Formula  Space group  Theory  Result
BaCu4SbP2  P4/mmm  DFT (r2SCAN)  DOS at the Fermi level (SOC included) 0.36 per eV per atom
SrSb2  Cmm2  r²SCAN+rVV10  DOS at the Fermi level (SOC included) 0.21 per eV per atom
La-Cu-Au compound La₂CuAu₂  #12  DFT (r2SCAN)  DOS at the Fermi level (SOC included) 0.71 per eV per atom
ordered CaRh₂Sn₀.₅Ge₁.₅  #115  DFT (r2SCAN)  DOS at the Fermi level (SOC included) 0.46 per eV per atom
yttrium iridium boride (YIr₂B)  #180  DFT (r2SCAN)  DOS at the Fermi level (SOC included) 0.54 per eV per atom; cohesive energy per atom with spin-orbit coupling (SOC) 6.50 eV atom⁻¹
tantalum ditelluride (TaTe₂)  #62  r²SCAN+rVV10  DOS at the Fermi level (SOC included) 0.46 per eV per atom
barium europium platinum oxide (Ba₂EuPtO₆)  #225  DFT (r2SCAN)  DOS at the Fermi level (SOC included) 0.48 per eV per atom
Sc-Pd-Pt-Zn compound Sc₄Pd₂PtZn  #166  DFT (r2SCAN)  DOS at the Fermi level (SOC included) 0.69 per eV per atom
Y-Pt-Cu-Ga compound YPtCuGa₂  #129  DFT (r2SCAN)  DOS at the Fermi level (SOC included) 0.53 per eV per atom
La-Au-Ga compound LaAu₄Ga₄  #137  DFT (r2SCAN)  DOS at the Fermi level (SOC included) 0.40 per eV per atom
AuSnGeTe₃  #11  r²SCAN+rVV10  DOS at the Fermi level (SOC included) 0.35 per eV per atom
tin ditelluride (SnTe₂)  #186  r²SCAN+rVV10  DOS at the Fermi level (SOC included) 0.32 per eV per atom
HfMnRh2  P4/mmm  DFT (r2SCAN)  DOS at the Fermi level (SOC included) 0.25 per eV per atom; cohesive energy per atom with spin-orbit coupling (SOC) 5.77 eV atom⁻¹
La2ScIr4Ga3  P-4m2  DFT (r2SCAN)  DOS at the Fermi level (SOC included) 0.55 per eV per atom
Mg-Ir-Au compound Mg₂IrAu  #139  DFT (r2SCAN)  DOS at the Fermi level (SOC included) 0.26 per eV per atom
Sc-Hf-Pt compound ScHf₃Pt₄  #6  DFT (r2SCAN)  DOS at the Fermi level (SOC included) 0.71 per eV per atom; cohesive energy per atom with spin-orbit coupling (SOC) 6.55 eV atom⁻¹
Zr-Pd-Au compound ZrPdAu₄  #12  DFT (r2SCAN)  DOS at the Fermi level (SOC included) 0.32 per eV per atom
Ta-Pd-In compound TaPd₄In  #12  DFT (r2SCAN)  DOS at the Fermi level (SOC included) 0.54 per eV per atom
potassium indium uranium sulfide (K₃InU₃S₈)  #166  r²SCAN+rVV10  DOS at the Fermi level (SOC included) 0.24 per eV per atom
CaPd4SnP2  P4/mmm  DFT (r2SCAN)  DOS at the Fermi level (SOC included) 0.39 per eV per atom
Sc-Au-Zn compound Sc₅AuZn₄  #123  DFT (r2SCAN)  DOS at the Fermi level (SOC included) 0.70 per eV per atom
Sr-Pt-Sn compound SrPt₂Sn₂  #12  DFT (r2SCAN)  DOS at the Fermi level (SOC included) 0.33 per eV per atom
Pd2AgAu  R3m  DFT (r2SCAN)  DOS at the Fermi level (SOC included) 0.68 per eV per atom
Ta-Rh-Ga compound TaRhGa  #187  DFT (r2SCAN)  DOS at the Fermi level (SOC included) 0.39 per eV per atom